Simulation summary

amorphous SnO2–Ga2O3–In2O3 (81.7 mol% SnO2, 14.8 mol% Ga2O3, 3.6 mol% In2O3) was studied in r2SCAN with HSE06's shift (remark: a learned potential made the glass), where its refractive index at a wavelength of 633 nm equals 2.050. Within r2SCAN with HSE06's shift, 59.5Ga2O3·20.7In2O3·19.8SiO2 glass (remark: a learned potential made the glass) is found to have a refractive index at a wavelength of 633 nm of 1.888. amorphous ZnO–SnO2–In2O3 (43.4 mol% ZnO, 42.3 mol% SnO2, 14.3 mol% In2O3) was studied in r2SCAN with HSE06's shift (remark: a learned potential made the glass), where its refractive index at a wavelength of 633 nm equals 2.086. amorphous ZnO-In2O3 (molar ratio 86.4:13.6) was studied in r2SCAN with HSE06's shift (remark: a learned potential made the glass), where its refractive index at a wavelength of 633 nm equals 2.184. Within r2SCAN with HSE06's shift, amorphous (ZnO)0.71(HfO2)0.29 (remark: a learned potential made the glass) is found to have a refractive index at a wavelength of 633 nm of 2.015. Within r2SCAN with HSE06's shift, amorphous (ZnO)0.63(Al2O3)0.247(In2O3)0.123 (remark: a learned potential made the glass) is found to have a refractive index at a wavelength of 633 nm of 1.896. Within r2SCAN with HSE06's shift, amorphous C88B7Si5 (3.206 g/cc) (remark: a learned potential made the glass; this method failed a lab check: refractive index) is found to have a refractive index at a wavelength of 633 nm of 2.991. amorphous (ZnO)0.64(MgO)0.3(SnO2)0.06 was studied in r2SCAN with HSE06's shift (remark: a learned potential made the glass), where its refractive index at a wavelength of 633 nm equals 1.958.